Calculated properties

- KNaReH9 (Pnma), at 300 K: DFT (r2SCAN) lattice thermal conductivity κL of an individual 100 nm crystallite along the a axis 1.6 W/(m·K), phonon thermal conductivity in the b direction inside one 100 nm grain 1.8 W/(m·K), κL ∥ c (within one 100 nm grain) 1.6 W/(m·K)
- CaMgSi (calcium magnesium silicide) (Pnma, orthorhombic), at 300 K: DFT (r2SCAN) lattice thermal conductivity κL of an individual 100 nm crystallite along the a axis 4.2 W/(m·K), phonon thermal conductivity in the b direction inside one 100 nm grain 4.3 W/(m·K), κL ∥ c (within one 100 nm grain) 4.1 W/(m·K)
- Ag₂Mn₃S₆ (C2/m, monoclinic), at 300 K: DFT (r2SCAN) (remark: metallic, and in good metals electrons carry most of the heat; the lattice part leaves out scattering by electrons, so may be too high) lattice thermal conductivity κL of an individual 100 nm crystallite along the a axis 0.99 W/(m·K), phonon thermal conductivity in the b direction inside one 100 nm grain 1.5 W/(m·K), κL ∥ c (within one 100 nm grain) 0.77 W/(m·K)
- alpha-trilithium antimonide, at 300 K: DFT (r2SCAN) lattice thermal conductivity κL of an individual 100 nm crystallite along the a axis 2.3 W/(m·K), phonon thermal conductivity in the b direction inside one 100 nm grain 2.3 W/(m·K), κL ∥ c (within one 100 nm grain) 2.0 W/(m·K)
- Mg(IO₃)₂ (magnesium iodate) (P2₁, monoclinic), at 600 K: DFT (r2SCAN) lattice thermal conductivity κL of an individual 100 nm crystallite along the a axis 1.5 W/(m·K), phonon thermal conductivity in the b direction inside one 100 nm grain 0.83 W/(m·K), κL ∥ c (within one 100 nm grain) 1.5 W/(m·K)
- Dy₂OS₂ (P2₁/c, monoclinic), at 300 K: DFT (r2SCAN) lattice thermal conductivity κL of an individual 100 nm crystallite along the a axis 2.2 W/(m·K), phonon thermal conductivity in the b direction inside one 100 nm grain 2.8 W/(m·K), κL ∥ c (within one 100 nm grain) 2.5 W/(m·K)
- BaBiO(BO3) (Pnma), at 600 K: DFT (r2SCAN) lattice thermal conductivity κL of an individual 100 nm crystallite along the a axis 0.65 W/(m·K), phonon thermal conductivity in the b direction inside one 100 nm grain 2.1 W/(m·K), κL ∥ c (within one 100 nm grain) 0.78 W/(m·K)
- Sr₂CoInO₅ (Cmc2₁, orthorhombic), at 300 K: r2SCAN+U lattice thermal conductivity κL of an individual 100 nm crystallite along the a axis 3.8 W/(m·K), phonon thermal conductivity in the b direction inside one 100 nm grain 1.7 W/(m·K), κL ∥ c (within one 100 nm grain) 1.7 W/(m·K)
- PbAl2O4 (Ama2), at 600 K: DFT (r2SCAN) lattice thermal conductivity κL of an individual 100 nm crystallite along the a axis 1.4 W/(m·K), phonon thermal conductivity in the b direction inside one 100 nm grain 1.8 W/(m·K), κL ∥ c (within one 100 nm grain) 1.2 W/(m·K)
- Y₂SiO₄S (Pbcm, orthorhombic), at 600 K: DFT (r2SCAN) lattice thermal conductivity κL of an individual 100 nm crystallite along the a axis 1.6 W/(m·K), phonon thermal conductivity in the b direction inside one 100 nm grain 2.6 W/(m·K), κL ∥ c (within one 100 nm grain) 1.8 W/(m·K)
- AuPO₄ (gold(III) phosphate) (C2/c, monoclinic), at 600 K: DFT (r2SCAN) lattice thermal conductivity κL of an individual 100 nm crystallite along the a axis 4.9 W/(m·K), phonon thermal conductivity in the b direction inside one 100 nm grain 1.8 W/(m·K), κL ∥ c (within one 100 nm grain) 4.2 W/(m·K)
- layered perovskite Li₂SrTa₂O₇ (Cmcm, orthorhombic), at 300 K: DFT (r2SCAN) lattice thermal conductivity κL of an individual 100 nm crystallite along the a axis 1.4 W/(m·K), phonon thermal conductivity in the b direction inside one 100 nm grain 4.6 W/(m·K), κL ∥ c (within one 100 nm grain) 4.6 W/(m·K)
- BN (P-6m2), at 600 K: r2SCAN+rVV10 lattice thermal conductivity κL of an individual 100 nm crystallite along the a axis 130 W/(m·K), phonon thermal conductivity in the b direction inside one 100 nm grain 130 W/(m·K), κL ∥ c (within one 100 nm grain) 2.7 W/(m·K)
- BaYCuSe₃ (Cmcm, orthorhombic), at 600 K: r2SCAN+rVV10 lattice thermal conductivity κL of an individual 100 nm crystallite along the a axis 1.4 W/(m·K), phonon thermal conductivity in the b direction inside one 100 nm grain 0.63 W/(m·K), κL ∥ c (within one 100 nm grain) 0.93 W/(m·K)
- Sr₃MgGeN₄ (Pnna, orthorhombic), at 300 K: DFT (r2SCAN) lattice thermal conductivity κL of an individual 100 nm crystallite along the a axis 2.6 W/(m·K), phonon thermal conductivity in the b direction inside one 100 nm grain 3.0 W/(m·K), κL ∥ c (within one 100 nm grain) 2.2 W/(m·K)
- Sc₂OSe₂ (C2/m, monoclinic), at 600 K: DFT (r2SCAN) lattice thermal conductivity κL of an individual 100 nm crystallite along the a axis 2.0 W/(m·K), phonon thermal conductivity in the b direction inside one 100 nm grain 4.1 W/(m·K), κL ∥ c (within one 100 nm grain) 1.4 W/(m·K)
- BaLa₂PtO₅ (P4/mbm, tetragonal), at 300 K: DFT (r2SCAN) lattice thermal conductivity κL of an individual 100 nm crystallite along the a axis 2.1 W/(m·K), phonon thermal conductivity in the b direction inside one 100 nm grain 2.1 W/(m·K), κL ∥ c (within one 100 nm grain) 2.3 W/(m·K)
- MgSi(BO₃)₂ (R3̄, rhombohedral), at 600 K: DFT (r2SCAN) lattice thermal conductivity κL of an individual 100 nm crystallite along the a axis 11 W/(m·K), phonon thermal conductivity in the b direction inside one 100 nm grain 11 W/(m·K), κL ∥ c (within one 100 nm grain) 5.8 W/(m·K)
- Ba₃MgGe₂ (Ibam, orthorhombic), at 300 K: DFT (r2SCAN) lattice thermal conductivity κL of an individual 100 nm crystallite along the a axis 0.80 W/(m·K), phonon thermal conductivity in the b direction inside one 100 nm grain 0.77 W/(m·K), κL ∥ c (within one 100 nm grain) 0.91 W/(m·K)
- EuMoO₄F (P2₁/c, monoclinic), at 600 K: DFT (r2SCAN) lattice thermal conductivity κL of an individual 100 nm crystallite along the a axis 1.2 W/(m·K), phonon thermal conductivity in the b direction inside one 100 nm grain 1.1 W/(m·K), κL ∥ c (within one 100 nm grain) 1.3 W/(m·K)
- ordered Mg₀.₅Hg₀.₅O (C2/c, monoclinic), at 600 K: DFT (r2SCAN) lattice thermal conductivity κL of an individual 100 nm crystallite along the a axis 4.7 W/(m·K), phonon thermal conductivity in the b direction inside one 100 nm grain 4.2 W/(m·K), κL ∥ c (within one 100 nm grain) 5.2 W/(m·K)
- FePS (Pmn2₁, orthorhombic), at 600 K: DFT (r2SCAN) (remark: metallic, and in good metals electrons carry most of the heat; the lattice part leaves out scattering by electrons, so may be too high) lattice thermal conductivity κL of an individual 100 nm crystallite along the a axis 14 W/(m·K), phonon thermal conductivity in the b direction inside one 100 nm grain 16 W/(m·K), κL ∥ c (within one 100 nm grain) 14 W/(m·K)
- CsW₃Cl₉ (P3̄, trigonal), at 600 K: r2SCAN+U+rVV10 lattice thermal conductivity κL of an individual 100 nm crystallite along the a axis 0.32 W/(m·K), phonon thermal conductivity in the b direction inside one 100 nm grain 0.32 W/(m·K), κL ∥ c (within one 100 nm grain) 0.30 W/(m·K)
- Pr₂O₂S (praseodymium oxysulphide) (P3̄m1, trigonal), at 600 K: DFT (r2SCAN) lattice thermal conductivity κL of an individual 100 nm crystallite along the a axis 5.1 W/(m·K), phonon thermal conductivity in the b direction inside one 100 nm grain 5.1 W/(m·K), κL ∥ c (within one 100 nm grain) 2.9 W/(m·K)
- C₁₄H₁₂Co₃N₂O₁₂ (P1̄, triclinic), at 300 K: r2SCAN+rVV10 lattice thermal conductivity κL of an individual 100 nm crystallite along the a axis 2.3 W/(m·K), phonon thermal conductivity in the b direction inside one 100 nm grain 2.0 W/(m·K), κL ∥ c (within one 100 nm grain) 2.6 W/(m·K)
- La₃InO₆ (Cmc2₁, orthorhombic), at 600 K: DFT (r2SCAN) lattice thermal conductivity κL of an individual 100 nm crystallite along the a axis 1.5 W/(m·K), phonon thermal conductivity in the b direction inside one 100 nm grain 1.4 W/(m·K), κL ∥ c (within one 100 nm grain) 1.7 W/(m·K)
- Y₂O(CN₂)₂ (C2/c, monoclinic), at 300 K: DFT (r2SCAN) lattice thermal conductivity κL of an individual 100 nm crystallite along the a axis 3.2 W/(m·K), phonon thermal conductivity in the b direction inside one 100 nm grain 3.2 W/(m·K), κL ∥ c (within one 100 nm grain) 3.7 W/(m·K)
- inverse spinel copper(II) gallate (Imma, orthorhombic), at 300 K: DFT (r2SCAN) lattice thermal conductivity κL of an individual 100 nm crystallite along the a axis 11 W/(m·K), phonon thermal conductivity in the b direction inside one 100 nm grain 13 W/(m·K), κL ∥ c (within one 100 nm grain) 7.0 W/(m·K)
- Mg₄Sb₂O₉ (P3̄c1, trigonal), at 300 K: DFT (r2SCAN) lattice thermal conductivity κL of an individual 100 nm crystallite along the a axis 6.3 W/(m·K), phonon thermal conductivity in the b direction inside one 100 nm grain 6.3 W/(m·K), κL ∥ c (within one 100 nm grain) 5.6 W/(m·K)
- Mg3P2 (P42/nmc), at 600 K: DFT (r2SCAN) lattice thermal conductivity κL of an individual 100 nm crystallite along the a axis 2.1 W/(m·K), phonon thermal conductivity in the b direction inside one 100 nm grain 2.1 W/(m·K), κL ∥ c (within one 100 nm grain) 1.9 W/(m·K)
- LaIn₃S₆ (P2₁/m, monoclinic), at 300 K: DFT (r2SCAN) lattice thermal conductivity κL of an individual 100 nm crystallite along the a axis 0.92 W/(m·K), phonon thermal conductivity in the b direction inside one 100 nm grain 1.5 W/(m·K), κL ∥ c (within one 100 nm grain) 0.67 W/(m·K)
- CuIn₅Se₄S₄ (P4̄2m, tetragonal), at 300 K: r2SCAN+rVV10 lattice thermal conductivity κL of an individual 100 nm crystallite along the a axis 2.5 W/(m·K), phonon thermal conductivity in the b direction inside one 100 nm grain 2.5 W/(m·K), κL ∥ c (within one 100 nm grain) 1.6 W/(m·K)